Compound; Space group; System; Method; Remark; Result
MnSe2O5; C2/c; (001) surface, 10.2 Å thick; PBEsol+DMFT; -; "maximum dynamically screened moment of a d shell in the paramagnetic state 4.862 μB; instantaneous d-shell moment (maximum over sites) 4.876 μB"
RbIn3Cr2O8(OH)6; R-3m; -; HSE; -; calculated energy gap 4.1 eV
BaIrIn; C2/m; -; r²SCAN; -; "shear modulus μ 21.7 GPa; modulus of elasticity in tension 55.7 GPa; Poisson's coefficient ν 0.28; mass per unit volume 8.47 g/cm^3; B 40.6 GPa; elastic anisotropy (universal index) 2.3"
CoBe2B; Pnma; -; r²SCAN; -; "mass per unit volume 4.80 g/cm^3; atomisation energy per atom 4.83 eV atom⁻¹; DOS at EF 0.36 per eV per atom"
GeSi3; P-3m1; -; HSE; -; minimum optical phonon frequency ω_min at the Γ point (imaginary modes negative) 69.63 cm⁻¹
GdSiSe3; P21/c; -; r²SCAN; the magnetic order is undecided; "largest site-resolved magnetic moment 7.00 μB; μ_0M_s 0.00 T; energy of the lowest non-ferromagnetic order relative to the ferromagnetic state -1 meV per magnetic atom"
Sr9Cu2Zn4O14; C2/m; antisite zinc on the strontium sublattice, 4i site, fractional coordinates 0.19, 0, 0.73, growth regime where this defect forms most readily; r²SCAN with HSE06 band edges; -; "E_form at the VBM (q = +2) 1.10 eV; E_form at the VBM (q = +1) 0.28 eV; E_form at the VBM (q = 0) 1.19 eV; E_form at the VBM (q = -1) 4.67 eV; E_form at the VBM (q = -2) 8.20 eV"
Ca8Cu2In; C2/m; -; r²SCAN; elastically unstable; mass per unit volume 2.66 g/cm^3